DFT results

At the DFT-r2SCAN level, YbSiO3 in Pm-3m shows a sunlight absorbed by an opaque piece of 86 %, a daylight through a 10 nm film of 86 % and a mean interband ε2 from 800 to 2500 nm of 0.39.